DFT results

We ran r²SCAN+rVV10 on Pnma FeB(110) on Pna21 BiInO3(010) (remark: this method failed a lab check: work of separation) and found that its work of separation W_sep is 2.20 J m-2. When SrO2(001) [I4/mmm] deposited on PrBr3(10-11) [P63/m] is calculated with r²SCAN+rVV10, the work of separation W_sep is 0.23 J m-2, the d_min (film–substrate) is 3.12 Å and the interface dipole (ID) is 0.12 eV. When Al(111) on PtSi(011) (MnP structure) is calculated with r²SCAN+rVV10 (remark: this method failed its lab check), the work of separation W_sep is 1.95 J m-2 and the work of adhesion (lesser of the work of separation and twice the metal surface energy) is 1.95 J m-2. When YPt3(111) [Pm-3m] deposited on InGaO3(0001) [P63/mmc] is calculated with r²SCAN+rVV10 (remark: this method failed a lab check: work of separation), the work of separation W_sep is 1.98 J m-2. We ran r²SCAN+rVV10 on ScPO4(110) [I41/amd] deposited on BaMg2Bi2(0001) [P-3m1] and found that its work of separation W_sep is 0.46 J m-2, its d_min (film–substrate) is 2.05 Å and its interface dipole (ID) is 0.01 eV. We ran r²SCAN+rVV10 on W(100) [Im-3m] deposited on Ti5Si4(001) [P41212] and found that its work of separation W_sep is 5.30 J m-2, its d_min (film–substrate) is 2.46 Å and its interfacial contact potential is 0.40 eV. We ran r²SCAN+rVV10 on Ni(111) on LaOBr(001) (matlockite structure) (remark: this method failed a lab check: a work of adhesion's change between two substrates) and found that its work of separation W_sep is 0.54 J m-2, its work of adhesion (lesser of the work of separation and twice the metal surface energy) is 0.54 J m-2 and its equilibrium wetting angle θeq is 141 deg. We ran r²SCAN+rVV10 on InGaP2(001) [P-4m2] [zincblende (100)] deposited on ZnSnP2(100) [I-42d], coincidence cell 2 and found that its ideal work of separation is 2.35 J m-2 and its closest approach of atoms across the junction is 2.36 Å. When LaOCl(001) [P4/nmm] deposited on Bi2OS2(001) [P4/nmm], coincidence cell 2 is calculated with r²SCAN+rVV10, the work of separation W_sep is 0.251 J m-2, the d_min (film–substrate) is 3.53 Å and the interface dipole (ID) is -0.0723 eV. We ran r²SCAN+rVV10 on MgBr2(0001) [P-3m1] deposited on Al5C3N(0001) [P63/mmc] and found that its work of separation W_sep is 0.249 J m-2, its d_min (film–substrate) is 3.45 Å and its interface dipole (ID) is -0.184 eV. We ran r²SCAN+rVV10 on MnAl(101) [P4/mmm] deposited on ZnCN2(100) [I-42d] (remark: this method failed a lab check: work of separation) and found that its work of separation W_sep is 0.820 J m-2. When KAgO(110) [I4/mmm] deposited on AlInN2(110) [Pmc21] [wurtzite (10-10)] is calculated with r²SCAN+rVV10, the work of separation W_sep is 0.991 J m-2, the d_min (film–substrate) is 2.30 Å and the interface dipole (ID) is -3.23 eV. We ran r²SCAN+rVV10 on R-3c AlF3(10-14) on F-43m GaP(110) and found that its work of separation W_sep is 0.66 J m-2, its d_min (film–substrate) is 2.06 Å and its interface dipole (ID) is 1.31 eV. We ran r²SCAN+rVV10 on AlN(11-20) [P63mc] deposited on SrMg2N2(10-11) [P-3m1], coincidence cell 3 and found that its work of separation W_sep is 1.67 J m-2, its d_min (film–substrate) is 1.84 Å and its interface dipole (ID) is 1.93 eV. When Ca2Ta2O7(100) [Fd-3m] deposited on ZrO2(001) [P42/nmc] is calculated with r²SCAN+rVV10, the work of separation W_sep is 1.49 J m-2, the d_min (film–substrate) is 2.09 Å and the interface dipole (ID) is 0.65 eV. We ran r²SCAN+rVV10 on CoSi2(111) [Fm-3m] deposited on HfS2(0001) [P-3m1] (remark: this method failed a lab check: work of separation) and found that its work of separation W_sep is 0.55 J m-2. We ran r²SCAN+rVV10 on HoS(100) [Fm-3m] deposited on Se(10-10) [P3121] (remark: this method failed a lab check: work of separation) and found that its work of separation W_sep is 2.04 J m-2. When LaBi(100) [Fm-3m] deposited on NbB2(10-11) [P6/mmm] is calculated with r²SCAN+rVV10, the work of separation W_sep is 1.47 J m-2, the d_min (film–substrate) is 2.65 Å and the interfacial contact potential is -0.686 eV. We ran r²SCAN+rVV10 on PtSi(011) [Pnma] deposited on CaMg2Sb2(10-11) [P-3m1] (remark: this method failed a lab check: work of separation) and found that its work of separation W_sep is 1.18 J m-2. We ran r²SCAN+rVV10 on PbO(100) [Pbcm] deposited on Te2O5(001) [P21] and found that its work of separation W_sep is 0.274 J m-2, its d_min (film–substrate) is 2.99 Å and its interface dipole (ID) is -0.265 eV. When Ni(111) deposited on W2C(101) is calculated with r²SCAN+rVV10 (remark: this method failed its lab check), the work of separation W_sep is 4.37 J m-2, the work of adhesion (lesser of the work of separation and twice the metal surface energy) is 4.37 J m-2 and the equilibrium wetting angle θeq is 40 deg. We ran r²SCAN+rVV10 on P6/mmm SrAg5(11-21) on Im-3m Nb(110) and found that its work of separation W_sep is 2.52 J m-2, its d_min (film–substrate) is 2.72 Å and its interfacial contact potential is -0.97 eV. We ran r²SCAN+rVV10 on Ag(001) on HfSi(111) (FeB structure) and found that its work of separation W_sep is 2.21 J m-2, its work of adhesion (lesser of the work of separation and twice the metal surface energy) is 2.21 J m-2, its equilibrium wetting angle θeq is 45 deg and its equilibrium interface separation deq is 1.50 Å. When HfSiS(001) [P4/nmm] deposited on BeSe(110) [F-43m] is calculated with r²SCAN+rVV10 (remark: this method failed a lab check: work of separation), the work of separation W_sep is 0.54 J m-2. We ran r²SCAN+rVV10 on NiAl(110) deposited on Al-terminated Nb2AlC(0001) and found that its work of separation W_sep is 3.19 J m-2, its work of adhesion (lesser of the work of separation and twice the metal surface energy) is 3.19 J m-2, its equilibrium wetting angle θeq is 53.3 deg and its equilibrium interface separation deq is 2.11 Å. When PbS(100) [Fm-3m] deposited on BeO(10-10) [P63mc] is calculated with r²SCAN+rVV10, the work of separation W_sep is 0.868 J m-2, the d_min (film–substrate) is 2.40 Å and the interface dipole (ID) is -0.385 eV. When double-layer RhBr3 is calculated with r²SCAN+rVV10, the ideal work of separation is 0.229 J m-2, the shear stiffness is 11.0 GPa/nm and the vertical separation Δz from the lower layer's top atom to the upper layer's bottom atom is 3.215 Å. When MoP(10-10) [P-6m2] deposited on NbB(010) [Cmcm] is calculated with r²SCAN+rVV10, the work of separation W_sep is 5.53 J m-2, the d_min (film–substrate) is 2.50 Å and the interfacial contact potential is 1.37 eV. We ran r²SCAN+rVV10 on Al(100) [Fm-3m] deposited on BeTe(100) [F-43m], coincidence cell 2 (remark: this method failed a lab check: work of separation) and found that its work of separation W_sep is 0.990 J m-2. We ran r²SCAN+rVV10 on Sb2Te(0001) [P-3m1] deposited on TiO(20-1) [C2/m] and found that its work of separation W_sep is 1.43 J m-2, its d_min (film–substrate) is 2.76 Å and its interfacial contact potential is 1.46 eV. We ran r²SCAN+rVV10 on Ba2PbO4(112) [I4/mmm] deposited on ZrO2(111) [Fm-3m], coincidence cell 2 and found that its work of separation W_sep is 1.53 J m-2, its d_min (film–substrate) is 2.03 Å and its interface dipole (ID) is -1.33 eV. When La(0001) [P63/mmc] deposited on Pr(0001) [P63/mmc] is calculated with r²SCAN+rVV10, the work of separation W_sep is 1.72 J m-2, the d_min (film–substrate) is 3.60 Å and the interfacial contact potential is 0.0115 eV.